At the r2SCAN+rVV10 level, W4Mo3Te6S8 (P-3) shows a unit-cell volume of 925.3 Å³ and a number of atoms in the cell of 42. According to MACE-MPA-0 (machine-learned potential), Ag2CdSiO4 (I-4) has a cell volume V of 222.1 Å³, a number of atoms in the cell of 16 and a volume per atom of 13.88 Å³. At the DFT (PBEsol) level, YAu4Ag2 (I4/mmm) shows a unit cell volume of 264.4 Å³ and a number of formula units Z of 2. According to Stillinger-Weber (force field), Zn2SSe (P3m1) has a unit cell volume of 85.70 Å³, a number of formula units Z of 1 and a volume per atom of 21.42 Å³. According to HSE06 hybrid DFT, NaTaN2 (R-3m) has a conventional cell volume (hexagonal axes, 12 atoms) of 142.7 Å³. At the r2SCAN+rVV10 level, PuCl5F (Imm2) shows a cell volume (Z = 2) of 409.1 Å³. At the DFT-LDA level, H2InFeSe4 (Pm) shows a unit cell volume of 150.7 Å³ and a number of formula units Z of 1. At the r2SCAN meta-GGA level, CoPd5Si3 (Amm2) shows a unit cell volume of 249.3 Å³ and a number of formula units Z of 2. At the r2SCAN meta-GGA level, RhIrAl4 (C2/m) shows a cell volume of 167.6 Å³, a number of formula units Z of 2 and a volume per atom of 13.97 Å³. At the DFT (PBEsol) level, α-LiIO3 shows a unit-cell volume (10 atoms) of 128.0 Å³. According to r2SCAN meta-GGA, thortveitite-type Cd2As2O7 has a conventional cell volume (22 atoms) of 302.9 Å³ and a volume per atom of 13.77 Å³. According to DFT (PBEsol), Ca2TiSnO6 (Pmm2) has a unit cell volume (Z = 1) of 125.4 Å³ and a volume per atom of 12.54 Å³. At the DFT (PBE) level, GaAlSb2 (P-4m2) shows a cell volume V (4 atoms) of 120.5 Å³. According to r2SCAN meta-GGA, TaPt2Ni (Pmmn) has a unit cell volume (Z = 2) of 115.8 Å³. According to r2SCAN meta-GGA, Nb2PdSn2 (Pnma) has a volume of the conventional unit cell of 396.4 Å³, a number of atoms in the cell of 20 and a volume per atom of 19.82 Å³. According to r2SCAN meta-GGA, Ca2PtRhO6 (P21/c) has a unit-cell volume (20 atoms) of 228.4 Å³.